Calculations on yttrium platinum tin phosphide (YPt7Sn2P2) (No. 139) with DFT (r2SCAN) yield an average net Bader charge per Y atom of 1.79 e, an average net Bader charge per Pt atom of -0.58 e, an average net Bader charge per Sn atom of 0.81 e and an average net Bader charge per P atom of 0.32 e.
With r²SCAN+U, we obtain for Cs3Mo4O4(PO4)3 (No. 1) an average net Bader charge per Cs atom of 0.92 e, an average net Bader charge per Mo atom of 2.17 e, an average net Bader charge per P atom of 3.86 e and an average net Bader charge per O atom of -1.44 e.
With DFT (r2SCAN), we obtain for Mo12NiAl3 (Pmmm) an average net Bader charge per Mo atom of -0.23 e, an average net Bader charge per Ni atom of -0.59 e and an average net Bader charge per Al atom of 1.13 e.
With r²SCAN+rVV10, we obtain for barium yttrium aluminum sulfide (Ba2YAlS5) (No. 36) an average net Bader charge per Ba atom of 1.49 e, an average net Bader charge per Y atom of 2.01 e, an average net Bader charge per Al atom of 2.32 e and an average net Bader charge per S atom of -1.46 e.
Calculations on Tl3In2GaI6 (C2/m) with r²SCAN+rVV10 yield an average net Bader charge per Tl atom of 0.58 e, an average net Bader charge per In atom of 0.63 e, an average net Bader charge per Ga atom of 0.57 e and an average net Bader charge per I atom of -0.59 e.
Calculations on calcium chromium zirconium oxide (Ca2CrZrO6) (No. 14) with r²SCAN+U yield an average net Bader charge per Ca atom of 1.60 e, an average net Bader charge per Cr atom of 2.11 e, an average net Bader charge per Zr atom of 2.61 e and an average net Bader charge per O atom of -1.32 e.
With DFT (r2SCAN), we obtain for Hf6Co16Ge7 (Fm-3m) an average net Bader charge per Hf atom of 1.49 e, an average net Bader charge per Co atom of -0.40 e and an average net Bader charge per Ge atom of -0.36 e.
With r²SCAN+rVV10, we obtain for calcium yttrium selenide (Ca3Y4Se8) (No. 12) an average net Bader charge per Ca atom of 1.45 e, an average net Bader charge per Y atom of 1.85 e and an average net Bader charge per Se atom of -1.47 e.
Calculations on Mg7Al3 intermetallic (No. 12) with DFT (r2SCAN) yield an average net Bader charge per Mg atom of 1.25 e and an average net Bader charge per Al atom of -2.92 e.
With DFT (r2SCAN), we obtain for Ca3MgAg3 intermetallic (No. 12) an average net Bader charge per Ca atom of 1.34 e, an average net Bader charge per Mg atom of 1.18 e and an average net Bader charge per Ag atom of -1.74 e.
Calculations on magnesium iridium boride (Mg3Ir5B2) (No. 127) with DFT (r2SCAN) yield an average net Bader charge per Mg atom of 1.64 e, an average net Bader charge per Ir atom of -1.07 e and an average net Bader charge per B atom of 0.21 e.
Calculations on Y4C2TeSe (P-6m2) with DFT (r2SCAN) yield an average net Bader charge per Y atom of 1.83 e, an average net Bader charge per C atom of -2.31 e, an average net Bader charge per Te atom of -1.30 e and an average net Bader charge per Se atom of -1.42 e.
Calculations on SrMgAu2Zn2 intermetallic (No. 164) with DFT (r2SCAN) yield an average net Bader charge per Sr atom of 1.44 e, an average net Bader charge per Mg atom of 1.59 e, an average net Bader charge per Au atom of -1.50 e and an average net Bader charge per Zn atom of -0.02 e.
With DFT (r2SCAN), we obtain for lanthanum nickel iridium arsenide (La2NiIr3As4) (No. 115) an average net Bader charge per La atom of 1.61 e, an average net Bader charge per Ni atom of 0.07 e, an average net Bader charge per Ir atom of -0.81 e and an average net Bader charge per As atom of -0.21 e.
With r²SCAN+rVV10, we obtain for bismuth copper selenide (BiCu2Se3) (No. 9) an average net Bader charge per Bi atom of 1.01 e, an average net Bader charge per Cu atom of 0.45 e and an average net Bader charge per Se atom of -0.64 e.
With DFT (r2SCAN), we obtain for La2CuInS5 (Pnma) an average net Bader charge per La atom of 1.92 e, an average net Bader charge per Cu atom of 0.48 e, an average net Bader charge per In atom of 1.42 e and an average net Bader charge per S atom of -1.15 e.
With r²SCAN+rVV10, we obtain for C3H6N7NaO2 (No. 15) an average net Bader charge per Na atom of 0.89 e, an average net Bader charge per C atom of 1.23 e, an average net Bader charge per O atom of -1.29 e, an average net Bader charge per N atom of -0.69 e and an average net Bader charge per H atom of 0.47 e.
With r²SCAN+rVV10, we obtain for B2S2O9 (No. 5) an average net Bader charge per B atom of 2.46 e, an average net Bader charge per S atom of 4.07 e and an average net Bader charge per O atom of -1.45 e.
Calculations on Hg7P4Br6 (No. 14) with r²SCAN+rVV10 yield an average net Bader charge per Hg atom of 0.46 e, an average net Bader charge per P atom of -0.03 e and an average net Bader charge per Br atom of -0.52 e.
Calculations on In2HfI2Br4 (No. 12) with r²SCAN+rVV10 yield an average net Bader charge per In atom of 0.75 e, an average net Bader charge per Hf atom of 2.24 e, an average net Bader charge per I atom of -0.57 e and an average net Bader charge per Br atom of -0.65 e.
With DFT (r2SCAN), we obtain for zirconium titanium gallium nitride (Zr4Ti2Ga3N3) (No. 15) an average net Bader charge per Zr atom of 1.58 e, an average net Bader charge per Ti atom of 1.44 e, an average net Bader charge per Ga atom of -1.12 e and an average net Bader charge per N atom of -1.95 e.
Calculations on Tl2GeTe3 (No. 62) with r²SCAN+rVV10 yield an average net Bader charge per Tl atom of 0.45 e, an average net Bader charge per Ge atom of 0.41 e and an average net Bader charge per Te atom of -0.43 e.
With DFT (r2SCAN), we obtain for NaEr(PO4)F (No. 12) an average net Bader charge per Na atom of 0.90 e, an average net Bader charge per Er atom of 2.34 e, an average net Bader charge per P atom of 3.88 e, an average net Bader charge per O atom of -1.57 e and an average net Bader charge per F atom of -0.83 e.
With r²SCAN+rVV10, we obtain for yttrium gold selenide (YAuSe2) (No. 31) an average net Bader charge per Y atom of 2.00 e, an average net Bader charge per Au atom of -0.12 e and an average net Bader charge per Se atom of -0.94 e.
Calculations on yttrium nickel boride (Y3Ni13B2) (No. 191) with DFT (r2SCAN) yield an average net Bader charge per Y atom of 1.72 e, an average net Bader charge per Ni atom of -0.34 e and an average net Bader charge per B atom of -0.34 e.
With DFT (r2SCAN), we obtain for Cs2KCdF5 (Immm) an average net Bader charge per Cs atom of 0.89 e, an average net Bader charge per K atom of 0.92 e, an average net Bader charge per Cd atom of 1.46 e and an average net Bader charge per F atom of -0.83 e.
Calculations on Y5Sc5Sn6 intermetallic (No. 38) with DFT (r2SCAN) yield an average net Bader charge per Y atom of 1.27 e, an average net Bader charge per Sc atom of 1.36 e and an average net Bader charge per Sn atom of -2.19 e.
Calculations on CaAg2Zn3 (P6/mmm) with DFT (r2SCAN) yield an average net Bader charge per Ca atom of 1.41 e, an average net Bader charge per Ag atom of -0.58 e and an average net Bader charge per Zn atom of -0.09 e.
With DFT (r2SCAN), we obtain for Ti6C3O2N (No. 12) an average net Bader charge per Ti atom of 1.78 e, an average net Bader charge per C atom of -1.98 e, an average net Bader charge per O atom of -1.45 e and an average net Bader charge per N atom of -1.82 e.
With r²SCAN+rVV10, we obtain for Ba2Al intermetallic (No. 139) an average net Bader charge per Ba atom of 0.82 e and an average net Bader charge per Al atom of -1.65 e.
With r²SCAN+rVV10, we obtain for bismuth aluminum selenide (BiAlSe2) (No. 15) an average net Bader charge per Bi atom of 0.42 e, an average net Bader charge per Al atom of 2.25 e and an average net Bader charge per Se atom of -1.34 e.
Calculations on Na3Tl5 (I4/mmm) with DFT (r2SCAN) yield an average net Bader charge per Na atom of 0.77 e and an average net Bader charge per Tl atom of -0.46 e.